First-principles data

Task: estimate the r2SCAN result for YAu2Zn (#166).
Answer: ΔE_hull 48 meV/atom, cohesive energy (E_coh) 3.79 eV atom⁻¹, electronic density of states at the Fermi level N(EF) 0.48 per eV per atom, Sommerfeld parameter γ from the bare DOS at EF 4.48 mJ/(mol K²), density ρ 11.44 g/cm³ and E_form (SOC) -0.700 eV atom⁻¹

Task: estimate the r2SCAN+rVV10, harmonic result for NdMg3 (#225).
Answer: upper-to-lower edge frequency ratio of the lowest phonon band gap (r2SCAN, 1 if no gap) 1.62, zero-point energy EZP from r2SCAN phonons 31.0 meV/atom and lattice vibrational entropy (r2SCAN, T = 298 K) 135.2 J/(mol K)

Q: What does r2SCAN give for YNiC2 (#38)?
A: The ΔE_hull is 0.0 meV/atom, the cohesive energy (E_coh) is 6.44 eV atom⁻¹, the electronic density of states at the Fermi level N(EF) is 0.27 per eV per atom, the Sommerfeld parameter γ from the bare DOS at EF is 2.52 mJ/(mol K²) and the density ρ is 5.88 g/cm³.

Q: What does PET-OMAD-S (machine-learned potential) give for SrCN2 (C2/m)?
A: The mean linear expansion coefficient α at 300 K is 11.16 10⁻⁶/K, the Grüneisen constant γ at 300 K is 1.103, the constant-pressure heat capacity at 300 K is 71.44 J/(mol K) and the standard entropy at 298.15 K is 87.12 J/(mol K).

Q: What does r2SCAN give for Ti2WO6 (P-31m)?
A: The ΔE_hull is 102 meV/atom, the cohesive energy (E_coh) is 6.64 eV atom⁻¹, the electronic density of states at the Fermi level N(EF) is 0.27 per eV per atom, the Sommerfeld parameter γ from the bare DOS at EF is 5.76 mJ/(mol K²), the density ρ is 6.62 g/cm³ and the E_form (SOC) is -2.812 eV atom⁻¹.

Q: What does r2SCAN give for Ir2Cu2Zn5 (#2)?
A: The ΔE_hull is 51 meV/atom, the cohesive energy (E_coh) is 3.45 eV atom⁻¹, the electronic density of states at the Fermi level N(EF) is 0.27 per eV per atom, the Sommerfeld parameter γ from the bare DOS at EF is 5.76 mJ/(mol K²), the density ρ is 11.71 g/cm³ and the E_form (SOC) is -0.178 eV atom⁻¹.

Task: estimate the r2SCAN result for RhSbS (#29).
Answer: heat capacity at constant volume (50 K) 12.9 J/(mol K), heat capacity at constant volume (100 K) 37.5 J/(mol K), heat capacity at constant volume (200 K) 60.6 J/(mol K), heat capacity at constant volume (298 K) 67.8 J/(mol K), heat capacity at constant volume (600 K) 72.9 J/(mol K) and heat capacity at constant volume (1000 K) 74.1 J/(mol K)

Q: What does PBEsol+DMFT give for SrMn2C2 (#139)?
A: The Sommerfeld constant is 25.745 mJ/(mol K²).